Simulation summary

crystal & method & remark & work per unit area to rigidly separate the interface [J m-2] & vertical distance between the monolayer and the surface [angstrom] & WF of the contact [eV] & ΔE_vac on adding the sheet [eV] \\
\hline
1L antimonene/TiN(110) & r2SCAN+rVV10 & the sheet didn't stay whole & 2.20 & 2.45 & 3.06 & 0.908 \\
1L ZrS3/In(001) & r2SCAN+rVV10 & - & 0.387 & 3.24 & 4.02 & 0.720 \\